Compound  Space group  Case  Method  Remark  Result
ordered GaSb$_{0.5}$As$_{0.5}$  I$\bar{4}$2d, #122  p-type carriers  HSE06 + spin-orbit coupling  -  maximum S²σ/τ at room temperature for abs(S) ≥ 100 μV/K 4.7 ×10¹⁰ W/(m K² s); maximum S²σ/τ at 600 K for abs(S) ≥ 100 μV/K 17 ×10¹⁰ W/(m K² s); maximum S²σ/τ at 900 K for abs(S) ≥ 100 μV/K 39 ×10¹⁰ W/(m K² s)
Sn$_{3}$As$_{2}$S$_{6}$  P$\bar{3}$, #147  p-type carriers  r2SCAN + spin-orbit coupling  The undoped crystal's own electrons and holes change the coefficient by 10 μV/K or more up to 10¹⁸ per cm³ at 600 K and up to 10¹⁹ at 900 K, and the second set's often at heavier doping and lower temperature too. Those values hang on the gap, and on giving electrons and holes the same relaxation time. r2SCAN usually makes a gap too narrow. HSE06 gives these bands a gap of 0.76 eV  peak τ-scaled power factor σS²/τ at room temperature 2.0 ×10¹⁰ W/(m K² s); peak τ-scaled power factor σS²/τ at 600 K 5.5 ×10¹⁰ W/(m K² s); peak τ-scaled power factor σS²/τ at 900 K 9.9 ×10¹⁰ W/(m K² s)
monoclinic Mg$_{2}$NiH$_{4}$  -  n-type conduction  r2SCAN + spin-orbit coupling  -  peak τ-scaled power factor σS²/τ at room temperature 12 ×10¹⁰ W/(m K² s); peak τ-scaled power factor σS²/τ at 600 K 33 ×10¹⁰ W/(m K² s); peak τ-scaled power factor σS²/τ at 900 K 61 ×10¹⁰ W/(m K² s)
Al2TeO6  P42/mnm  holes  HSE06 + spin-orbit coupling  -  peak τ-scaled power factor σS²/τ at room temperature 4.7 ×10¹⁰ W/(m K² s); peak τ-scaled power factor σS²/τ at 600 K 13 ×10¹⁰ W/(m K² s); peak τ-scaled power factor σS²/τ at 900 K 22 ×10¹⁰ W/(m K² s)
LiGaS2  Pna21  electrons  HSE06 + spin-orbit coupling  -  peak τ-scaled power factor σS²/τ at room temperature 18 ×10¹⁰ W/(m K² s); peak τ-scaled power factor σS²/τ at 600 K 34 ×10¹⁰ W/(m K² s); peak τ-scaled power factor σS²/τ at 900 K 50 ×10¹⁰ W/(m K² s)
C$_{8}$H$_{16}$Au$_{2}$N$_{8}$Zn  C2/m, #12  n-type conduction  r2SCAN + spin-orbit coupling  -  peak τ-scaled power factor σS²/τ at room temperature 18 ×10¹⁰ W/(m K² s); peak τ-scaled power factor σS²/τ at 600 K 33 ×10¹⁰ W/(m K² s); peak τ-scaled power factor σS²/τ at 900 K 41 ×10¹⁰ W/(m K² s)
Sn$_{2}$Te$_{5}$ (tin telluride)  C2/m, #12  p-type carriers  r2SCAN + spin-orbit coupling  The undoped crystal's own electrons and holes change the coefficient by 10 μV/K or more up to 10¹⁸ per cm³ at 300 K, up to 10¹⁹ at 600 K and up to 10¹⁹ at 900 K, and the second set's often at heavier doping and lower temperature too. Those values hang on the gap, and on giving electrons and holes the same relaxation time. r2SCAN usually makes a gap too narrow. HSE06 gives these bands a gap of 0.32 eV  peak τ-scaled power factor σS²/τ at room temperature 8.5 ×10¹⁰ W/(m K² s); peak τ-scaled power factor σS²/τ at 600 K 22 ×10¹⁰ W/(m K² s); peak τ-scaled power factor σS²/τ at 900 K 37 ×10¹⁰ W/(m K² s)
Ba$_{2}$Si (barium silicide)  Pnma, #62  n-type conduction  r2SCAN + spin-orbit coupling  The undoped crystal's own electrons and holes change the coefficient by 10 μV/K or more up to 10¹⁸ per cm³ at 300 K, up to 10¹⁹ at 600 K and up to 10²⁰ at 900 K, and the second set's often at heavier doping and lower temperature too. Those values hang on the gap, and on giving electrons and holes the same relaxation time. r2SCAN usually makes a gap too narrow. HSE06 gives these bands a gap of 0.32 eV  peak τ-scaled power factor σS²/τ at room temperature 2.2 ×10¹⁰ W/(m K² s)
Zn$_{3}$(AsO$_{4}$)$_{2}$  P2$_{1}$/c, #14  p-type carriers  HSE06 + spin-orbit coupling  -  peak τ-scaled power factor σS²/τ at room temperature 6.8 ×10¹⁰ W/(m K² s); peak τ-scaled power factor σS²/τ at 600 K 12 ×10¹⁰ W/(m K² s); peak τ-scaled power factor σS²/τ at 900 K 13 ×10¹⁰ W/(m K² s)
SnTe$_{2}$S$_{6}$  C2/m, #12  n-type conduction  r2SCAN + spin-orbit coupling  The undoped crystal's own electrons and holes change the coefficient by 10 μV/K or more up to 10¹⁹ per cm³ at 900 K, and the second set's often at heavier doping and lower temperature too. Those values hang on the gap, and on giving electrons and holes the same relaxation time. r2SCAN usually makes a gap too narrow. HSE06 gives these bands a gap of 1.13 eV  maximum S²σ/τ at room temperature for abs(S) ≥ 100 μV/K 5.8 ×10¹⁰ W/(m K² s)
YScTeO$_{6}$  P$\bar{3}$1c, #163  p-type carriers  r2SCAN + spin-orbit coupling  The holes are so heavy that they may hop rather than move in bands, which the calculation assumes  peak τ-scaled power factor σS²/τ at room temperature 20 ×10¹⁰ W/(m K² s); peak τ-scaled power factor σS²/τ at 600 K 25 ×10¹⁰ W/(m K² s); peak τ-scaled power factor σS²/τ at 900 K 25 ×10¹⁰ W/(m K² s)
SrCu$_{2}$F$_{8}$ (strontium copper fluoride)  I422, #97  n-type conduction  HSE06 + spin-orbit coupling  The electrons are so heavy that they may hop rather than move in bands, which the calculation assumes  peak τ-scaled power factor σS²/τ at room temperature 9.7 ×10¹⁰ W/(m K² s); peak τ-scaled power factor σS²/τ at 600 K 9.5 ×10¹⁰ W/(m K² s); peak τ-scaled power factor σS²/τ at 900 K 7.7 ×10¹⁰ W/(m K² s)
CdAl$_{4}$As$_{4}$Se  R3m, #160  n-type conduction  HSE06 + spin-orbit coupling  -  peak τ-scaled power factor σS²/τ at room temperature 9.0 ×10¹⁰ W/(m K² s); peak τ-scaled power factor σS²/τ at 600 K 24 ×10¹⁰ W/(m K² s); peak τ-scaled power factor σS²/τ at 900 K 41 ×10¹⁰ W/(m K² s)
dilithium 4,4'-biphenyldicarboxylate (C$_{14}$H$_{8}$Li$_{2}$O$_{4}$)  -  p-type carriers  HSE06 + spin-orbit coupling  The holes are so heavy that they may hop rather than move in bands, which the calculation assumes  peak τ-scaled power factor σS²/τ at room temperature 3.5 ×10¹⁰ W/(m K² s); peak τ-scaled power factor σS²/τ at 600 K 2.9 ×10¹⁰ W/(m K² s); peak τ-scaled power factor σS²/τ at 900 K 2.9 ×10¹⁰ W/(m K² s)
ZnIn$_{2}$TeSe$_{3}$  P1, #1  p-type carriers  r2SCAN + spin-orbit coupling  -  maximum S²σ/τ at room temperature for abs(S) ≥ 100 μV/K 4.7 ×10¹⁰ W/(m K² s); maximum S²σ/τ at 600 K for abs(S) ≥ 100 μV/K 19 ×10¹⁰ W/(m K² s)
β-GaO(OH)  -  p-type carriers  r2SCAN + spin-orbit coupling  -  peak τ-scaled power factor σS²/τ at room temperature 19 ×10¹⁰ W/(m K² s); peak τ-scaled power factor σS²/τ at 600 K 38 ×10¹⁰ W/(m K² s); peak τ-scaled power factor σS²/τ at 900 K 54 ×10¹⁰ W/(m K² s)